Calculations on Ca2MgAl2Si3O12 in P1 with DFT (r2SCAN) yield an elastic constant C45 of -0.8 GPa, an elastic constant C46 of 1.0 GPa and an elastic constant C56 of -7.6 GPa.

Calculations on C6H10 in P-1 with r²SCAN+rVV10 yield an elastic constant C11 of 26.1 GPa, an elastic constant C12 of 6.0 GPa, an elastic constant C13 of 3.8 GPa, an elastic constant C22 of 24.6 GPa, an elastic constant C23 of 4.6 GPa and an elastic constant C33 of 17.7 GPa.